Calculated properties

We ran DFT (r2SCAN) on ordered Cd0.5Mg0.5S0.5Se0.5 [Pm, #6] and found that its mean Mg–neighbor distance (4 nearest neighbors) is 2.520 angstrom.